First-principles data

Calculations on Ra2CoMoO6 (Fm-3m) with r²SCAN+U yield a total spin moment of 0.00 μB per formula unit.

Calculations on tetragonal FeTe (P4/nmm) with HSE06 (remark: other calculations of this phase find no net moment) yield a total spin moment of 2.91 μB per formula unit.

Calculations on CsCl-type ScPt with r2SCAN yield a total spin moment of 0.00 μB per formula unit.

With r2SCAN, we obtain for tetragonal intermetallic YNbMoAl$_{4}$ (I-4m2, tetragonal) a total spin moment of 0.00 μB per formula unit.

Calculations on trigonal titanium vanadium carbide TiVC (P3m1, trigonal) with r2SCAN yield a total spin moment of 0.67 μB per formula unit.

With r2SCAN, we obtain for trigonal intermetallic RuRh$_{4}$Ni$_{5}$ (P3m1, trigonal) (remark: another spin order may be lower) a total spin moment of 5.50 μB per formula unit.

With r2SCAN, we obtain for hexagonal lanthanum cobalt telluride La$_{2}$Co$_{2}$Te (P6$_{3}$/mmc, hexagonal) (remark: the magnetic order is undecided) a total spin moment of 2.27 μB per formula unit.

Calculations on orthorhombic Ag$_{2}$GeS$_{3}$ (Cmc2$_{1}$, orthorhombic) with r2SCAN yield a total spin moment of 0.00 μB per formula unit.

Calculations on tetragonal vanadium molybdenum boride VMo$_{5}$B$_{4}$ (P4/m, tetragonal) with r2SCAN yield a total spin moment of 0.00 μB per formula unit.

Calculations on trigonal barium manganese platinum oxide BaMnPtO$_{6}$ (P312, trigonal) with TASK (remark: other calculations of this phase find no net moment) yield a total spin moment of 1.00 μB per formula unit.

With r²SCAN+rVV10, we obtain for monoclinic K$_{2}$ZnBr$_{3}$Cl (P2$_{1}$/m, monoclinic) a total spin moment of 0.00 μB per formula unit.

With HSE06, we obtain for tetragonal AlTi$_{2}$AsO$_{8}$ (I-42d, tetragonal) a total spin moment of 0.00 μB per formula unit.

Calculations on tetragonal lanthanum bismuth telluride La$_{4}$Bi$_{3}$Te (I4/mmm, tetragonal) with r2SCAN yield a total spin moment of 0.00 μB per formula unit.

Calculations on NaTlSe2 (I4/mcm) with r²SCAN+rVV10 yield a total spin moment of 0.00 μB per formula unit.

With r²SCAN+rVV10, we obtain for tetragonal Tl$_{4}$SBr$_{2}$ (P4mm, tetragonal) a total spin moment of 0.00 μB per formula unit.

With r²SCAN+D4, we obtain for monoclinic W$_{2}$O$_{4}$NCl (Pm, monoclinic) a total spin moment of 0.00 μB per formula unit.

With r²SCAN+rVV10, we obtain for orthorhombic silver magnesium gallium selenide AgMg$_{2}$GaSe$_{4}$ (Pmn2$_{1}$, orthorhombic) a total spin moment of 0.00 μB per formula unit.

Calculations on Pb2OSe (P21/m) with r²SCAN+rVV10 yield a total spin moment of 0.00 μB per formula unit.

With r²SCAN+rVV10, we obtain for trigonal Sn$_{5}$As$_{2}$Te$_{8}$ (P-3m1, trigonal) a total spin moment of 0.00 μB per formula unit.

Calculations on TiS (R-3m) with PBE yield a total spin moment of 0.00 μB per formula unit.

Calculations on Tl5ScO4 (C2/m) with r²SCAN+rVV10 yield a total spin moment of 0.00 μB per formula unit.

Calculations on triclinic barium yttrium manganese sulfide BaYMnS$_{4}$ (P-1, triclinic) with r2SCAN yield a total spin moment of 0.00 μB per formula unit.

Calculations on BiMn7O12 (Cm) with r²SCAN+U yield a total spin moment of 28.0 μB per formula unit.

With WC, we obtain for CuNiF4 (Cmmm) (remark: other calculations of this phase find no net moment) a total spin moment of 2.99 μB per formula unit.

With r2SCAN, we obtain for tetragonal Zr$_{4}$Si$_{4}$As$_{2}$SeS (P4/nmm, tetragonal) a total spin moment of 0.00 μB per formula unit.

Calculations on monoclinic intermetallic Ni$_{2}$PtFe$_{3}$ (C2/m, monoclinic) with PBE (remark: another spin order may be lower) yield a total spin moment of 9.74 μB per formula unit.

With r²SCAN+rVV10, we obtain for hexagonal rubidium mercury antimonide RbHgSb (P6$_{3}$/mmc, hexagonal) a total spin moment of 0.00 μB per formula unit.

Calculations on monoclinic silver nickel selenide AgNiSe$_{3}$ (C2/m, monoclinic) with r2SCAN yield a total spin moment of 0.00 μB per formula unit.

With r²SCAN+rVV10, we obtain for orthorhombic Mg$_{4}$CdTeSe$_{4}$ (Imm2, orthorhombic) a total spin moment of 0.00 μB per formula unit.

With r2SCAN, we obtain for Zr5Ge4 (P41212) a total spin moment of 0.00 μB per formula unit.

Calculations on trigonal intermetallic Pt$_{2}$Ga$_{2}$Al (P-3m1, trigonal) with r2SCAN yield a total spin moment of 0.00 μB per formula unit.

With r2SCAN, we obtain for tetragonal intermetallic LiAg$_{4}$ (I4/m, tetragonal) a total spin moment of 0.00 μB per formula unit.